tetragonal Mn2CdZnO4 [I-42m] by PET-OMat-S (machine-learned potential) (remark: not the ground state) => cell volume 229.3 Å³, number of atoms in the cell 16, volume per atom 14.33 Å³
Ca2CuIrO6 [P-1] by DFT (r2SCAN) => cell volume 116.2 Å³, number of atoms in the cell 10
tetragonal MgTiAl2 [P4/mmm] by DFT-PBEsol => cell volume (4 atoms) 66.28 Å³
cubic PtAlSi [F-43m] by DFT (r2SCAN) => cell volume (12 atoms) 195.0 Å³
tetragonal Ti4V4Mn4Fe3Co [I4mm] by DFT-PBEsol => cell volume 381.4 Å³, number of formula units Z 2, volume per atom 11.92 Å³
monoclinic Cu2IO6 [C2] by r²SCAN+rVV10 => cell volume (Z = 4) 381.6 Å³
hexagonal Nb3Se4 [P63/m] by r²SCAN+SOC => cell volume (14 atoms) 308.5 Å³
FeCo5 [Cmmm] by DFT (r2SCAN) => cell volume 131.8 Å³, number of formula units Z 2
tetragonal Ca2La4Pd3Pt3 [I4/mmm] by hybrid DFT (HSE06) => cell volume (Z = 2) 571.9 Å³
Sc3CoRh2Pt6 [C2/m] by hybrid DFT (HSE06) => cell volume (24 atoms) 368.1 Å³
hexagonal La2Si3O9 [P63/m] by PBE+D3(BJ) => cell volume 406.5 Å³, number of atoms in the cell 28
monoclinic Hg2Mg3SSe4 [Cm] by DFT-PBEsol => cell volume 530.9 Å³, number of formula units Z 2, volume per atom 26.54 Å³
trigonal Sb2As4Te3 [P-3m1] by r²SCAN+D4 => cell volume 239.1 Å³, number of atoms in the cell 9
AgAuCuPSe4 [I-4] by hybrid DFT (HSE06) => cell volume (16 atoms) 373.7 Å³, volume per atom 23.36 Å³
tetragonal Ba4CdTe5 [I4/mmm] by hybrid DFT (HSE06) => cell volume (Z = 2) 820.9 Å³, volume per atom 41.05 Å³
orthorhombic Au3Si4P4H [Cmc21] by DFT (r2SCAN) => cell volume (48 atoms) 977.8 Å³
zinc-blende gallium antimonide by DFT-PBE => cell volume (8 atoms) 240.2 Å³
zinc-blende cadmium sulfide by PBEsol+D3 => cell volume 194.1 Å³, number of atoms in the cell 8
87R-silicon carbide by DFT-PBEsol => cell volume (hexagonal axes, Z = 87) 1798 Å³
tetragonal Ir2InGa [P4/mmm] by HSE12s => cell volume 60.42 Å³, number of formula units Z 1
orthorhombic In3AlNSb3 [Amm2] by r²SCAN+D3(BJ) => cell volume (16 atoms) 442.2 Å³, volume per atom 27.64 Å³
Sr2HoNbO6 [I4/m] by DFT (r2SCAN) => cell volume (Z = 2) 280.8 Å³
CsAuThTe3 [Cmcm] by r²SCAN+rVV10 => cell volume 868.6 Å³, number of atoms in the cell 24
rhombohedral MgZnO2 [R3m] by DFT-PBEsol => cell volume (hexagonal axes, 12 atoms) 141.9 Å³
tetragonal Ba2SbVN4 [P4mm] by DFT-PBEsol => cell volume 134.1 Å³, number of formula units Z 1
rock-salt tantalum carbide [Fm-3m] by DFT (r2SCAN) => cell volume 89.17 Å³, number of atoms in the cell 8
tetragonal NdMn2Si2 [I4/mmm] by DFT-PBEsol => cell volume 156.8 Å³, number of atoms in the cell 10
high quartz (silica) by PBE+D3 => cell volume (Z = 3) 124.5 Å³, volume per atom 13.83 Å³
Bi4O4TeS [Cmmm] by LAK => cell volume (Z = 2) 401.9 Å³
MnNiIr2 [P4/mmm] by DFT (r2SCAN) => cell volume (Z = 1) 51.80 Å³, volume per atom 12.95 Å³
Sn2NF [Pmn21] by rev-vdW-DF2 => cell volume 150.9 Å³, number of atoms in the cell 8
tetragonal YScTe [P4/nmm] by DFT (r2SCAN) => cell volume (Z = 2) 150.5 Å³